Computed values

HSEsol predicts that sylvanite AgAuTe4 has an isotropic shear modulus of 22.6 GPa, an isotropic Young's modulus of 56.7 GPa, an isotropic Poisson's ratio of 0.253, an elastic constant C11 of 70.6 GPa, an elastic constant C12 of 28.7 GPa and an elastic constant C13 of 26.5 GPa.